Computed values

crystal & symmetry & theory & result \\
\hline
ScCo2Si2 & I4/mmm & r2SCAN & position of the reflectivity dip 500 nm; dip reflectivity R_dip 38 % \\
NiSr₃Ge₂O₈ & P-3m1, trigonal & HSE06 & magnitude of the largest Ni magnetic moment within atomic spheres 1.74 μB \\